Sn₂VSSe₅ (P3m1) | LDA (remark: another spin order may be lower) | total magnetic moment 1.12 μB/formula unit